Calculated properties

CeMg7NiIn (Immm, No. 71) | r²SCAN | density 3.51 g/cm³ | energy above competing phases 87 meV/atom | cohesive energy 2.39 eV/atom | states at Fermi level 0.56 per eV per atom
MgGaSbTe (R3m, No. 160) | r²SCAN+rVV10 | density 5.18 g/cm³ | cohesive energy 3.09 eV/atom | states at Fermi level 0.043 per eV per atom
NiBe (Pm-3m, No. 221) | GGA-PBE | density 6.32 g/cm³ | energy above competing phases -148 meV/atom | cohesive energy 4.71 eV/atom | states at Fermi level 0.60 per eV per atom [lab value: density 6.25 g/cm³ (B2)]
Ta2AuN (P-6m2, No. 187) | r²SCAN | density 16.75 g/cm³ | energy above competing phases 140 meV/atom | cohesive energy 6.67 eV/atom | states at Fermi level 0.18 per eV per atom
O4N3H9S2 (P1, No. 1) | r²SCAN+D4 | density 1.81 g/cm³ | energy above competing phases 149 meV/atom
CeZrSb (I4/mmm, No. 139) | r²SCAN | density 7.09 g/cm³ | energy above competing phases 48 meV/atom | cohesive energy 4.96 eV/atom | states at Fermi level 0.83 per eV per atom
KPt2S3 (R-3m, No. 166) | r²SCAN | density 6.27 g/cm³ | energy above competing phases -49 meV/atom | cohesive energy 4.32 eV/atom [lab value: KPt2S3 (phase not stated): density 6.44 g/cm³ (288 K)]
WSnSe4 (Pmn21, No. 31) | rev-vdW-DF2 | density 6.968 g/cm³ | mean distance to the nearest neighbour 2.553 Å | lattice constant a 3.588 Å | lattice constant b 6.921 Å | lattice constant c 11.87 Å | mean distance from the Se site to its first shell of neighbours 2.643 Å